DFT results

zinc blende GaN (F$\bar{4}$3m) was studied in mBEEF, where its volume of the conventional unit cell equals 90.98 Å³ and its number of formula units Z equals 4.

Within r2SCAN meta-GGA, WZrSi$_4$ (P2) is found to have a unit cell volume (18 atoms) of 266.6 Å³.

Within GGA-PBEsol, CGeSi4 (Cm) is found to have a unit cell volume (Z = 2) of 199.6 Å³ and a volume per atom of 16.63 Å³.

zinc-blende SrO (F-43m) was studied in AFQMC, where its volume of the conventional unit cell (8 atoms) equals 174.1 Å³.

CoTiMoS6 (R-3m) was studied in r2SCAN+rVV10, where its cell volume (hexagonal axes, 54 atoms) equals 949.3 Å³.

GaAl2Se3 (P63/mcm) was studied in r2SCAN+D4, where its conventional cell volume (Z = 4) equals 600.0 Å³ and its volume per atom equals 25.00 Å³.

Within HSE12, Cs3BrI2 (P-3m1) is found to have a cell volume V of 335.9 Å³ and a number of formula units Z of 1.

bcc Nb was studied in HISS, where its volume of the unit cell (2 atoms) equals 35.69 Å³.

C$_{24}$H$_{10}$F$_{24}$N$_{10}$Rh$_2$ (P$\bar{1}$) was studied in SevenNet-l3i5+D3(BJ) (machine-learned potential), where its conventional cell volume equals 869.0 Å³ and its number of formula units Z equals 1.

SnHfS$_4$ (P2/m) was studied in PBE+D3(BJ), where its unit cell volume (6 atoms) equals 133.4 Å³.

CdCo$_2$Fe (P4/mmm) was studied in r2SCAN meta-GGA, where its unit cell volume equals 53.41 Å³ and its number of atoms in the cell equals 4.

NaZr2TiN4 (Cmmm) was studied in r2SCAN meta-GGA, where its unit cell volume (16 atoms) equals 182.2 Å³.

Within r2SCAN meta-GGA, Pt$_4$ZrSc$_3$ (I4/mmm) is found to have a cell volume V (Z = 2) of 288.3 Å³.

Co$_3$Fe (P4/mmm) was studied in r2SCAN meta-GGA, where its unit cell volume equals 44.76 Å³ and its number of atoms in the cell equals 4.

TiZrZn$_2$N$_4$ (Pm) was studied in r2SCAN meta-GGA, where its cell volume equals 91.84 Å³ and its number of formula units Z equals 1.

Li$_8$PoTe$_3$ (Pm$\bar{3}$m) was studied in r2SCAN meta-GGA, where its volume of the conventional unit cell equals 282.4 Å³, its number of formula units Z equals 1 and its volume per atom equals 23.53 Å³.

Within r2SCAN meta-GGA, Nb3Al5 (Pmmm) is found to have a unit cell volume (Z = 1) of 129.6 Å³ and a volume per atom of 16.20 Å³.

InGdO$_2$ (P3m1) was studied in r2SCAN meta-GGA, where its unit-cell volume equals 1270 Å³ and its number of atoms in the cell equals 76.

Within GGA-PBEsol, ZrTaCGe (P$\bar{6}$m2) is found to have a volume of the unit cell (8 atoms) of 119.2 Å³ and a volume per atom of 14.90 Å³.

Within PET-MAD-S 1.6 (machine-learned potential), CsKH2Br4 (I422) is found to have a cell volume V of 508.1 Å³ and a number of formula units Z of 2.

SnAlAgSe$_4$ (I$\bar{4}$) was studied in GGA-PBEsol, where its conventional cell volume (Z = 2) equals 366.8 Å³.

Within rSCAN, Ta6AlSb (Pm-3) is found to have a volume of the unit cell (Z = 1) of 143.4 Å³.

Within r2SCAN meta-GGA, CoAl$_5$B$_6$O$_{18}$ (P$\bar{1}$) is found to have a unit cell volume (Z = 1) of 237.0 Å³ and a volume per atom of 7.900 Å³.

Within PET-OMat-S (machine-learned potential), AuNb$_3$Ta (Cmmm) is found to have a unit cell volume (Z = 4) of 362.6 Å³.